Crystal	Symmetry	Theory	Lightness (L*)	CIELAB a*	b* value	CIELAB chroma
Ca3SrGeSi3	Pmm2, orthorhombic	DFT (r2SCAN)	69	-3	-3	4
AgPd4P	C2/c, monoclinic	DFT (r2SCAN)	77	0.00	2	2
Al2ZnPd5	I4/mmm, tetragonal	DFT (r2SCAN)	82	1	7	7
Gd2ThMg	P4/mmm	DFT (r2SCAN)	83	0.00	0.00	1
Ag7SeS2F2	Imm2, orthorhombic	DFT (r2SCAN)	54	-2	-6	7
ZnCu2Pt5Y2	P4/mbm, tetragonal	DFT (r2SCAN)	82	-2	4	4
Bi3In4Ca2	C2/m, monoclinic	r²SCAN+rVV10	88	0.00	-1	1
La6As3P2Se	C2/m, monoclinic	r²SCAN+rVV10	62	2	0.00	2
CaY2Sc	R3m	DFT (r2SCAN)	80	0.00	2	2
AlAu3Pd	C2/m, monoclinic	DFT (r2SCAN)	83	2	7	7
In2NiFeLa6	I4mm, tetragonal	DFT (r2SCAN)	78	-2	-1	3
In3MgSr	I-4m2, tetragonal	DFT (r2SCAN)	81	1	1	1